Computed values

1. GaNi3Mg2 in R-3m: LDA cell volume V (hexagonal axes) 234.7 Å³, number of formula units Z 3
2. TiHf2CN2 in I4/mmm: PET-OMat-S (machine-learned potential) cell volume V (Z = 2) 136.0 Å³